Calculated properties

PbTaSe2 (P-6m2) was studied in vdW-DF3-opt2, where its magnetic moment per formula unit equals 0.00 μB.
rhombohedral intermetallic BaCdInBi2 (R-3m) was studied in r2SCAN+rVV10, where its magnetic moment per formula unit equals 0.00 μB.